Formula	Space group	Theory	Result
NaInTe2	I4/mcm	r2SCAN+rVV10	unit cell volume 493.4 Å³; number of atoms in the cell 16
monoclinic NbTeBr3	P2/c, No. 13	r2SCAN+rVV10	conventional cell volume (Z = 4) 595.6 Å³; volume per atom 29.78 Å³
Re2FeGe5	P-4n2	DFT-r2SCAN	cell volume 472.6 Å³; number of atoms in the cell 32
orthorhombic ZrRhTe4	Pmn21, No. 31	r2SCAN+rVV10	volume of the conventional unit cell 665.8 Å³; number of atoms in the cell 24